Computed values

r2SCAN+rVV10 with HSE06 band edges run on cubic BAs(110)/cuprite Cu2O(110) stack finished: valence band step from Cu2O to BAs = 0.337 eV, conduction band step from Cu2O to BAs = 0.140 eV
HSE06 run on Ba2ScZrO6 (Fm-3m) finished: calculated bandgap = 0.00 eV
r2SCAN+rVV10 run on Na2BiAsS4 (P1) finished: ρ = 4.06 g cm⁻³, formation energy with respect to competing phases = 35 meV atom⁻¹, cohesive energy of the solid = 3.29 eV atom⁻¹
r2SCAN+rVV10 run on Ag3TeSe4 (Cmmm) finished: net spin moment = 0.00 μB per atom